First-principles data

r2SCAN+rVV10 run on thallium strontium bromide (Tl2Sr3Br8) (C2/m) finished: electrons per atom (filled shells, Tl 6s) = 2.0, band centre from the valence band top (filled shells, Tl 6s) = -3.10 eV, electrons per atom (filled shells, Tl 6p) = 0.7, electrons per atom (filled shells, Br 4p) = 5.7, band centre from the valence band top (filled shells, Br 4p) = -1.34 eV
r2SCAN+rVV10 run on cesium sodium europium bromide (Cs2NaEuBr6) (Fm-3m) finished: energy above hull = 0.0 meV/atom, cohesive energy = 3.36 eV/atom, density = 4.23 g/cm³
r2SCAN meta-GGA run on tungsten boride (W2B) (I4/mcm) finished: electrons per atom (filled shells, W 5d) = 4.9, band centre from the Fermi level (filled shells, W 5d) = -3.61 eV, electrons per atom (filled shells, B 2p) = 2.6, band centre from the Fermi level (filled shells, B 2p) = -4.92 eV
r2SCAN + spin-orbit coupling run on MgSnAsP (Cc) finished: undoped Seebeck coefficient (best conducting, 900 K) = -310 μV/K, undoped Seebeck coefficient (second, 900 K) = -468 μV/K, undoped Seebeck coefficient (third, 900 K) = -530 μV/K
HSE06 hybrid DFT run on MoCo5 (Cmmm) (remark: doubtful: it relaxed to a cell whose proportions differ from the given one's by over 8%) finished: volume = 12.5 Å³ per atom
r2SCAN meta-GGA run on barium silver antimonide (Ba2Ag12Sb7) (P-3) finished: states at the Fermi level = 0.34 per eV per atom
r2SCAN meta-GGA run on Pd7As2Se2 (C2/m) finished: width of hyperbolic range = 0.00 eV, mean interband ε2 from 800 to 2500 nm = 39
r2SCAN meta-GGA run on strontium neodymium bismuth oxide (Sr2NdBiO6) (P2_1/c) finished: mean electron effective mass = 0.57 electron masses
r2SCAN+U run on ZnVSF5 (P-1) finished: quadrupole coupling size (S) = 28.8 MHz, highest NQR line (S) = 15.9 MHz
r2SCAN meta-GGA run on Ti3NS3 (P2_1/m) finished: formation energy = -1.63 eV per atom
r2SCAN with HSE06's shift run on amorphous Sn74In15Zn11 oxide (remark: a learned potential made the glass) finished: refractive index at 633 nm = 2.096
r2SCAN meta-GGA run on intermetallic ZrPdPtAl (F-43m) finished: density = 10.5 g/cm³